r2SCAN+rVV10 predicts that hexagonal RbSnP (P6₃mc) has an EFG Vzz (P) of -4.04 ×10²¹ V/m² and a η of the EFG at P of 0.00.